Au<sub>2</sub>SnSb<sub>2</sub> [R-3m, no. 166], biaxial ε<sub>∥</sub> = -3%, (0001) plane by DFT (LDA) → DOS near E<sub>F</sub> (about ±0.2 eV) 0.463 states/eV per atom, energy relative to the unstrained structure 6.177 meV per atom, mean in-plane stress (negative in compression) -1.503 GPa
Sc<sub>3</sub>ZrSn<sub>2</sub> [P-4m2, no. 115] by MS0 → DOS near E<sub>F</sub> (about ±0.2 eV) 0.752 states/eV per atom
Mg<sub>4</sub>ZnCu<sub>3</sub> [P4/mmm, no. 123] by DFT-HSE06 → DOS near E<sub>F</sub> (about ±0.2 eV) 0.245 states/eV per atom
ScZrAl4 [F-43m], on the lattice of ScZrGa4 by DFT (LDA) → DOS near E<sub>F</sub> (about ±0.2 eV) 0.381 states/eV per atom
RuCu3Al5 [I-4m2] by DFT-HSE06 → DOS near E<sub>F</sub> (about ±0.2 eV) 0.338 states/eV per atom
Hf<sub>3</sub>Ti<sub>2</sub>In [Cmmm, no. 65] by DFT (LDA) → DOS near E<sub>F</sub> (about ±0.2 eV) 1.222 states/eV per atom
Ge<sub>3</sub>S<sub>2</sub>Te<sub>4</sub> [P3m1, no. 156] by r2SCAN+rVV10 → DOS near E<sub>F</sub> (about ±0.2 eV) 0.607 states/eV per atom
TiCu2Al [Fm-3m], on the lattice of TiIr2Al by DFT-r2SCAN → DOS near E<sub>F</sub> (about ±0.2 eV) 0.414 states/eV per atom, average Fermi velocity 5.209 10⁵ m/s
Ti4PbSb [P-6m2] by DFT-r2SCAN → DOS near E<sub>F</sub> (about ±0.2 eV) 1.099 states/eV per atom
Nb<sub>2</sub>PtSi<sub>2</sub> [Immm, no. 71], at the lattice parameters of Nb<sub>2</sub>NiSi<sub>2</sub> by DFT-PBEsol → DOS near E<sub>F</sub> (about ±0.2 eV) 0.320 states/eV per atom, direction-averaged Drude plasma frequency 3.839 eV, orientationally averaged ρλ figure of merit 17.78 10⁻¹⁶ Ω m²
TaGeSi [Cmmm] by rev-vdW-DF2 → DOS near E<sub>F</sub> (about ±0.2 eV) 0.293 states/eV per atom
Cu3Au-type CrPt<sub>3</sub> by DFT-r2SCAN → DOS near E<sub>F</sub> (about ±0.2 eV) 1.247 states/eV per atom, spin polarization near the Fermi level 50.64 %, maximum site-projected spin moment 3.183 μ_B; vs measured: ordered moment = 2.22 μB (for Cr, 300 K, ordered alloy)
VMoIrAu [Pmmm, no. 47], at the lattice parameters of VMoIrRh by HSEsol → DOS near E<sub>F</sub> (about ±0.2 eV) 0.450 states/eV per atom, average Fermi velocity 5.156 10⁵ m/s
La<sub>4</sub>N<sub>3</sub> [Pm-3m, no. 221], at the lattice parameters of Y<sub>4</sub>N<sub>3</sub> by optB88-vdW → DOS near E<sub>F</sub> (about ±0.2 eV) 0.406 states/eV per atom
MnZn2N3 [Cmc21], (100) surface, 9.4 Å film by DFT-PBEsol (remark: not the ground state) → DOS near E<sub>F</sub> (about ±0.2 eV) 0.296 states/eV per atom, spin polarization near the Fermi level -26.02 %, maximum site-projected spin moment 1.356 μ_B
KCaNb<sub>2</sub>O<sub>6</sub> [Cmmm, no. 65] by optB88-vdW → DOS near E<sub>F</sub> (about ±0.2 eV) 0.180 states/eV per atom